{"formula": "Sc3Pt2Ga3", "sg": "P-62m", "xc": "r2SCAN meta-GGA", "modulus of the gallium nuclear quadrupole coupling e²Qq/h [MHz]": 26.8, "maximum gallium nuclear quadrupole resonance (NQR) frequency [MHz]": 13.8}
{"formula": "BaZnNiF₇", "sg": "P2₁/c", "xc": "r2SCAN+U", "modulus of the zinc nuclear quadrupole coupling e²Qq/h [MHz]": 9.40, "maximum zinc nuclear quadrupole resonance (NQR) frequency [MHz]": 2.70, "EFG V_zz (Ni) [×10²¹ V/m²]": 11.8, "EFG asymmetry parameter η at the Ni site": 0.78, "modulus of the nickel nuclear quadrupole coupling e²Qq/h [MHz]": 46.2, "maximum nickel nuclear quadrupole resonance (NQR) frequency [MHz]": 25.3}
{"formula": "C₂₄H₂₄BN", "sg": "I4̄2m", "xc": "r2SCAN+rVV10", "modulus of the nitrogen nuclear quadrupole coupling e²Qq/h [MHz]": 0.043, "maximum nitrogen nuclear quadrupole resonance (NQR) frequency [MHz]": 0.033}
{"formula": "C₁₂H₉BrN₂O", "sg": "P1̄", "xc": "r2SCAN+rVV10", "modulus of the bromine nuclear quadrupole coupling e²Qq/h [MHz]": 539, "maximum bromine nuclear quadrupole resonance (NQR) frequency [MHz]": 270}
{"formula": "Ca₂MgPt₄Ge₃", "sg": "P4̄m2", "xc": "r2SCAN meta-GGA", "modulus of the magnesium nuclear quadrupole coupling e²Qq/h [MHz]": 0.341, "maximum magnesium nuclear quadrupole resonance (NQR) frequency [MHz]": 0.102}
{"formula": "Ca₃Pd₄Si₄", "sg": "I4̄3m", "xc": "r2SCAN meta-GGA", "modulus of the palladium nuclear quadrupole coupling e²Qq/h [MHz]": 14.6, "maximum palladium nuclear quadrupole resonance (NQR) frequency [MHz]": 4.39, "EFG V_zz (Si) [×10²¹ V/m²]": -4.06, "EFG asymmetry parameter η at the Si site": 0.00}
{"formula": "Ag₂BiSbSe₄", "sg": "Imma", "xc": "r2SCAN meta-GGA", "modulus of the antimony nuclear quadrupole coupling e²Qq/h [MHz]": 12.4, "maximum antimony nuclear quadrupole resonance (NQR) frequency [MHz]": 3.66}
{"formula": "Nb₃SIBr₆", "sg": "P3m1", "xc": "r2SCAN+rVV10", "modulus of the sulfur nuclear quadrupole coupling e²Qq/h [MHz]": 3.72, "maximum sulfur nuclear quadrupole resonance (NQR) frequency [MHz]": 1.86, "EFG V_zz (I) [×10²¹ V/m²]": -7.97, "EFG asymmetry parameter η at the I site": 0.00, "modulus of the iodine nuclear quadrupole coupling e²Qq/h [MHz]": 133, "maximum iodine nuclear quadrupole resonance (NQR) frequency [MHz]": 39.8}
{"formula": "BaNiPuSe3", "sg": "Cmcm", "xc": "r2SCAN+rVV10", "modulus of the nickel nuclear quadrupole coupling e²Qq/h [MHz]": 10.1, "maximum nickel nuclear quadrupole resonance (NQR) frequency [MHz]": 5.56}
{"formula": "Na5CuO2(OH)2", "sg": "Pnma", "xc": "r2SCAN meta-GGA", "modulus of the hydrogen nuclear quadrupole coupling e²Qq/h [MHz]": 0.312, "maximum hydrogen nuclear quadrupole resonance (NQR) frequency [MHz]": 0.235}
{"formula": "Mg₂CoGa", "sg": "P6₃/mmc", "xc": "r2SCAN meta-GGA", "modulus of the cobalt nuclear quadrupole coupling e²Qq/h [MHz]": 39.6, "maximum cobalt nuclear quadrupole resonance (NQR) frequency [MHz]": 8.23, "EFG V_zz (Ga) [×10²¹ V/m²]": 12.3, "EFG asymmetry parameter η at the Ga site": 0.11, "modulus of the gallium nuclear quadrupole coupling e²Qq/h [MHz]": 51.0, "maximum gallium nuclear quadrupole resonance (NQR) frequency [MHz]": 25.6}
{"formula": "Rb3InBi2", "sg": "Ibam", "xc": "r2SCAN+rVV10", "modulus of the bismuth nuclear quadrupole coupling e²Qq/h [MHz]": 604, "maximum bismuth nuclear quadrupole resonance (NQR) frequency [MHz]": 101}